Simulation summary

We ran r²SCAN+rVV10 on C6H6N2O2 [P2_1/c] and found that its electron effective mass perpendicular to the bc plane is 2.5 m_e, its b-axis electron effective mass is 5.3 m_e and its me* along c is 12 m_e.
When AgGaO2 [R3m] is calculated with r2SCAN meta-GGA, the electron mass m* in the basal (ab) plane is 0.28 m_e and the me* along c is 0.21 m_e.
We ran r²SCAN+rVV10 on TlCdI3 [Pnma] and found that its me* along c is 0.32 m_e, its electron mass parallel to the a-axis is 0.65 m_e and its b-axis electron effective mass is 1.5 m_e.
When Sr2CdIrO6 [C2/m] is calculated with r2SCAN meta-GGA, the electron m* at 17° relative to the a–b plane normal is 2.3 m_e, the b-axis electron effective mass is 4.6 m_e and the me* at 17° from a is 4.9 m_e.
We ran r²SCAN+rVV10 on Ba2WS5 [I4mm] and found that its electron mass m* in the basal (ab) plane is 0.65 m_e and its me* along c is 2.9 m_e.
We ran r²SCAN+rVV10 on KPbYCl6 [P-31c] and found that its electron mass m* in the basal (ab) plane is 2.8 m_e and its me* along c is 3.5 m_e.
We ran r²SCAN+rVV10 on CsRb2InP2 [Ibam] and found that its electron mass parallel to the a-axis is 0.22 m_e, its b-axis electron effective mass is 0.23 m_e and its me* along c is 0.24 m_e.
We ran r²SCAN+rVV10 on Sr3SiAs4 [Pnma] and found that its b-axis electron effective mass is 1.1 m_e, its electron mass parallel to the a-axis is 1.2 m_e and its me* along c is 2.6 m_e.
We ran r²SCAN+rVV10 on ordered Rb1.5K0.5AgAs [Pm] and found that its b-axis electron effective mass is 0.23 m_e, its conduction-band effective mass at 4° from [10−1] is 0.57 m_e and its conduction-band effective mass at 3° from [101] is 0.97 m_e.
We ran r2SCAN meta-GGA on NaBi3O2(PO4)2 [P1] and found that its me* at 7° from a is 0.57 m_e, its electron effective mass at 19° from the b axis is 1.7 m_e and its electron m* at 10° relative to the a–b plane normal is 3.6 m_e.
We ran r²SCAN+rVV10 on Na2TlPuBr8 [P2/m] and found that its conduction-band effective mass along the [101] axis is 0.49 m_e, its b-axis electron effective mass is 0.53 m_e and its conduction-band effective mass along the [10−1] axis is 1.9 m_e.
When SrAl12O19 [P63/mmc] is calculated with r2SCAN meta-GGA, the electron mass m* in the basal (ab) plane is 0.42 m_e and the me* along c is 0.55 m_e.
We ran r²SCAN+rVV10 on Cs4Th2(P2S6)3 [P-1] and found that its me* (9° from [001]) is 3.1 m_e, its electron effective mass at 22° from the normal to the ac plane is 6.8 m_e and its CB effective mass me* at 3° from the a* direction is 40 m_e.
When YGa2BO6 [C2/c] is calculated with r2SCAN meta-GGA, the me* (13° from [001]) is 0.50 m_e and the conduction-band effective mass normal to that direction is 0.47 m_e.
When ZrBr4 [C2/c] is calculated with r²SCAN+rVV10, the me* (6° from [001]) is 1.5 m_e, the b-axis electron effective mass is 3.2 m_e and the CB effective mass me* at 6° from the a* direction is 3.6 m_e.
We ran r²SCAN+rVV10 on C14H20N2S2 [P2_1/c] and found that its b-axis electron effective mass is 3.0 m_e, its me* (5° from [001]) is 3.5 m_e and its CB effective mass me* at 5° from the a* direction is 8.8 m_e.
When glaserite-type K3Na(SeO4)2 [P-3m1] is calculated with r2SCAN meta-GGA, the electron mass m* in the basal (ab) plane is 0.56 m_e and the me* along c is 0.61 m_e.
When TlPrIn2I6 [R3] is calculated with r²SCAN+rVV10, the electron mass m* in the basal (ab) plane is 2.7 m_e and the me* along c is 1.7 m_e.
We ran r²SCAN+U on SrVO3 [P4/mbm] and found that its electron mass m* in the basal (ab) plane is 0.53 m_e.
We ran r²SCAN+U on Cs2U2O5F2 [C2/m] and found that its b-axis electron effective mass is 2.4 m_e and its electron mass parallel to the a-axis is 3.9 m_e.
We ran r²SCAN+rVV10 on Sr2OIF [Cmme] and found that its electron mass parallel to the a-axis is 0.33 m_e, its me* along c is 0.34 m_e and its b-axis electron effective mass is 1.4 m_e.
When PuSbI6 [C2] is calculated with r²SCAN+rVV10, the CB effective mass me* at 10° from the a* direction is 21 m_e and the me* (10° from [001]) is 38 m_e.
We ran r2SCAN meta-GGA on Ag2ZnScF7 [Imm2] and found that its electron mass parallel to the a-axis is 0.59 m_e, its me* along c is 0.59 m_e and its b-axis electron effective mass is 0.60 m_e.
When Cu2OCl2 [Fddd] is calculated with r2SCAN meta-GGA, the electron mass parallel to the a-axis is 8.4 m_e, the b-axis electron effective mass is 10 m_e and the me* along c is 28 m_e.
When RbKSnSe2S [P-1] is calculated with r²SCAN+rVV10, the conduction-band effective mass at 15° from [01−1] is 0.38 m_e, the conduction-band effective mass at 20° from [1−1−1] is 0.45 m_e and the conduction-band effective mass at 15° from [101] is 0.55 m_e.
When SrInP [P3m1] is calculated with r²SCAN+rVV10, the electron mass m* in the basal (ab) plane is 0.37 m_e and the me* along c is 0.55 m_e.
We ran r2SCAN meta-GGA on LuCuO2 [R-3m] and found that its electron mass m* in the basal (ab) plane is 0.92 m_e and its me* along c is 0.49 m_e.
When UP2S7 [Fddd] is calculated with r²SCAN+rVV10, the b-axis electron effective mass is 26 m_e and the electron mass parallel to the a-axis is 35 m_e.
When CsMn4As3 [P4/mmm] is calculated with r2SCAN meta-GGA, the electron mass m* in the basal (ab) plane is 1.1 m_e and the me* along c is 2.6 m_e.
We ran r2SCAN meta-GGA on Fr2Li2GeO4 [P-1] and found that its conduction-band effective mass at 23° from [110] is 0.32 m_e, its me* (17° from [001]) is 0.34 m_e and its conduction-band effective mass at 9° from [1−10] is 0.39 m_e.
When barium monoferrite (BaFe2S4) is calculated with r2SCAN meta-GGA, the electron mass m* in the basal (ab) plane is 3.0 m_e and the me* along c is 3.0 m_e.
When Tl2TbBiSe4 [P2/m] is calculated with r²SCAN+rVV10, the conduction-band effective mass at 3° from [101] is 0.15 m_e, the b-axis electron effective mass is 0.20 m_e and the conduction-band effective mass at 9° from [10−1] is 0.83 m_e.